PBE0 run on PbSb2O6-type CaSb2O6 finished: formation energy = -1.93 eV atom⁻¹
DFT-PBEsol run on tetragonal LiCo2GaO4 [I-42m] (remark: not the ground state) finished: formation energy = -1.28 eV atom⁻¹
DFT-r2SCAN run on tetragonal MgHf2Zr [P4/mmm] finished: formation energy = 0.08 eV atom⁻¹
MACE-MPA-0 (machine-learned potential) run on Cd3Mg3Se5Te [P3m1] finished: formation energy = -0.89 eV atom⁻¹
optB88-vdW run on tetragonal NaBaNb2O6 [P4/mmm] (remark: doubtful: it includes the strain energy of another functional's geometry) finished: formation energy = -3.03 eV atom⁻¹
DFT-r2SCAN run on Li4Al20O31 [P1] finished: formation energy = -3.16 eV atom⁻¹
DFT-r2SCAN run on Y0.65In0.35TaO4 [P2/c], random alloy finished: formation energy = -3.22 eV atom⁻¹
MS2 run on tetragonal TaCu2Ga3 [P4/mmm] (remark: doubtful: it includes the strain energy of another functional's geometry) finished: formation energy = -0.08 eV atom⁻¹
DFT (LDA) run on orthorhombic SrCrO4 [Pnma] (remark: doubtful: it includes the strain energy of another functional's geometry) finished: formation energy = -2.75 eV atom⁻¹; vs observed: SrCrO4 (monoclinic, P21/c): formation enthalpy -1435 kJ/mol, or -2.479 eV/atom
r2SCAN+rVV10 run on orthorhombic YGaO3 [Pnma] finished: formation energy = -3.04 eV atom⁻¹
DFT-r2SCAN run on HfSe [Pnma] finished: formation energy = -1.25 eV atom⁻¹
DFT-r2SCAN run on tetragonal Ca5AgZn2 [I4/mcm] finished: formation energy = -0.22 eV atom⁻¹